Mn4CrTe8 in C2/m, no. 12 was studied in r2SCAN+rVV10, where its shear modulus of elasticity equals 23.3 GPa, its modulus of elasticity equals 59.5 GPa, its Poisson's ratio σ equals 0.28, its mass density equals 6.44 g/cm^3, its hydrostatic bulk modulus equals 43.7 GPa and its universal anisotropy index (5G_V/GR + KV/KR − 6) equals 0.41.

Within r2SCAN+rVV10, Na2Ir(OH)6 in P-1 is found to have a shear modulus of elasticity of 21.1 GPa, a modulus of elasticity of 53.2 GPa, a Poisson's ratio σ of 0.26, a mass density of 4.25 g/cm^3, a hydrostatic bulk modulus of 36.8 GPa and a universal anisotropy index (5G_V/GR + KV/KR − 6) of 0.56.

Sc10Ga3Ge3 in P-62m, no. 189 was studied in r2SCAN, where its shear modulus of elasticity equals 66.3 GPa, its modulus of elasticity equals 157 GPa, its Poisson's ratio σ equals 0.18, its mass density equals 4.42 g/cm^3, its hydrostatic bulk modulus equals 81.9 GPa and its universal anisotropy index (5G_V/GR + KV/KR − 6) equals 0.13.

Within r2SCAN+rVV10, BaS2F10 in C2/c is found to have a shear modulus of elasticity of 8.3 GPa, a modulus of elasticity of 21.8 GPa, a Poisson's ratio σ of 0.31, a mass density of 3.51 g/cm^3, a hydrostatic bulk modulus of 16.4 GPa and a universal anisotropy index (5G_V/GR + KV/KR − 6) of 2.9.

Within r2SCAN+rVV10, BiInS2 in P21/m, no. 11 is found to have a shear modulus of elasticity of 17.4 GPa, a modulus of elasticity of 45.1 GPa, a Poisson's ratio σ of 0.30, a mass density of 5.83 g/cm^3, a hydrostatic bulk modulus of 34.7 GPa and a universal anisotropy index (5G_V/GR + KV/KR − 6) of 1.1.

Within r2SCAN+rVV10, Ba5Fe4S11 in Pmn21, no. 31 is found to have a shear modulus of elasticity of 15.9 GPa, a modulus of elasticity of 42.2 GPa, a Poisson's ratio σ of 0.33, a mass density of 4.08 g/cm^3, a hydrostatic bulk modulus of 40.5 GPa and a universal anisotropy index (5G_V/GR + KV/KR − 6) of 1.1.

NbFeIr2 in P4/mmm, no. 123 was studied in r2SCAN, where its shear modulus of elasticity equals 133 GPa, its modulus of elasticity equals 342 GPa, its Poisson's ratio σ equals 0.29, its mass density equals 15.3 g/cm^3, its hydrostatic bulk modulus equals 265 GPa and its universal anisotropy index (5G_V/GR + KV/KR − 6) equals 0.37.

Within r2SCAN, Sc2Co2Sn in Cmmm, no. 65 is found to have a shear modulus of elasticity of 47.6 GPa, a modulus of elasticity of 123 GPa, a Poisson's ratio σ of 0.29, a mass density of 6.19 g/cm^3, a hydrostatic bulk modulus of 96.1 GPa and a universal anisotropy index (5G_V/GR + KV/KR − 6) of 1.0.

Within r2SCAN, Ba2Pt6GaSb in C2/m, no. 12 is found to have a shear modulus of elasticity of 35.3 GPa, a modulus of elasticity of 94.5 GPa, a Poisson's ratio σ of 0.34, a mass density of 11.8 g/cm^3, a hydrostatic bulk modulus of 97.6 GPa and a universal anisotropy index (5G_V/GR + KV/KR − 6) of 0.31.

RhCu3Al6 in P3m1, no. 156 was studied in r2SCAN, where its shear modulus of elasticity equals 84.4 GPa, its modulus of elasticity equals 207 GPa, its Poisson's ratio σ equals 0.23, its mass density equals 5.11 g/cm^3, its hydrostatic bulk modulus equals 127 GPa and its universal anisotropy index (5G_V/GR + KV/KR − 6) equals 0.21.

PrAgSb2 in P4/nmm, no. 129 was studied in r2SCAN+rVV10, where its shear modulus of elasticity equals 35.4 GPa, its modulus of elasticity equals 91.1 GPa, its Poisson's ratio σ equals 0.29, its mass density equals 7.94 g/cm^3, its hydrostatic bulk modulus equals 69.9 GPa and its universal anisotropy index (5G_V/GR + KV/KR − 6) equals 0.34.

Within r2SCAN, Ca5Pt4Ag in P4/mmm, no. 123 is found to have a shear modulus of elasticity of 31.4 GPa, a modulus of elasticity of 81.6 GPa, a Poisson's ratio σ of 0.30, a mass density of 8.36 g/cm^3, a hydrostatic bulk modulus of 67.1 GPa and a universal anisotropy index (5G_V/GR + KV/KR − 6) of 0.07.

La8Ga2Ge in C2/m, no. 12 was studied in r2SCAN, where its shear modulus of elasticity equals 12.3 GPa, its modulus of elasticity equals 33.3 GPa, its Poisson's ratio σ equals 0.36, its mass density equals 6.50 g/cm^3, its hydrostatic bulk modulus equals 38.1 GPa and its universal anisotropy index (5G_V/GR + KV/KR − 6) equals 3.0.

Within r2SCAN, Ti5Re2B6 in Cmmm, no. 65 is found to have a shear modulus of elasticity of 162 GPa and a modulus of elasticity of 402 GPa.

Pr2O2Te in I4/mmm was studied in r2SCAN, where its shear modulus of elasticity equals 37 GPa and its modulus of elasticity equals 96 GPa.

CsSb5Te8 in C2/m, no. 12 was studied in r2SCAN+rVV10, where its shear modulus of elasticity equals 12 GPa and its modulus of elasticity equals 32 GPa.

C14H13NO3S in P-1, no. 2 was studied in r2SCAN+rVV10, where its shear modulus of elasticity equals 4.8 GPa, its modulus of elasticity equals 12.8 GPa, its Poisson's ratio σ equals 0.32, its mass density equals 1.51 g/cm^3, its hydrostatic bulk modulus equals 11.4 GPa and its universal anisotropy index (5G_V/GR + KV/KR − 6) equals 5.0.

Within r2SCAN, Ti3Nb2Sn in Cmmm, no. 65 is found to have a shear modulus of elasticity of 56.2 GPa, a modulus of elasticity of 148 GPa, a Poisson's ratio σ of 0.32, a mass density of 6.96 g/cm^3, a hydrostatic bulk modulus of 135 GPa and a universal anisotropy index (5G_V/GR + KV/KR − 6) of 0.47.

Within r2SCAN, CaLaZn4 in Immm, no. 71 is found to have a shear modulus of elasticity of 24.1 GPa, a modulus of elasticity of 62.8 GPa, a Poisson's ratio σ of 0.30, a mass density of 5.47 g/cm^3, a hydrostatic bulk modulus of 50.6 GPa and a universal anisotropy index (5G_V/GR + KV/KR − 6) of 0.52.

Within r2SCAN, Mn3Se2S4 in P3m1, no. 156 is found to have a shear modulus of elasticity of 17 GPa and a modulus of elasticity of 42 GPa.

antiperovskite Mn3IrN was studied in r2SCAN, where its shear modulus of elasticity equals 105 GPa, its modulus of elasticity equals 263 GPa, its Poisson's ratio σ equals 0.25, its mass density equals 10.2 g/cm^3, its hydrostatic bulk modulus equals 174 GPa and its universal anisotropy index (5G_V/GR + KV/KR − 6) equals 0.01.

Within r2SCAN, Cu2ZnGeTeSe3 in Cm is found to have a shear modulus of elasticity of 29 GPa and a modulus of elasticity of 75 GPa.

Within r2SCAN, Pb2(BO3)F in P63/m, no. 176 is found to have a shear modulus of elasticity of 19.1 GPa, a modulus of elasticity of 48.1 GPa, a Poisson's ratio σ of 0.26, a mass density of 7.26 g/cm^3, a hydrostatic bulk modulus of 32.5 GPa and a universal anisotropy index (5G_V/GR + KV/KR − 6) of 0.23.

Within r2SCAN, CaAu2Sn in P63/mmc, no. 194 is found to have a shear modulus of elasticity of 26.1 GPa, a modulus of elasticity of 70.0 GPa, a Poisson's ratio σ of 0.34, a mass density of 10.2 g/cm^3, a hydrostatic bulk modulus of 73.2 GPa and a universal anisotropy index (5G_V/GR + KV/KR − 6) of 0.15.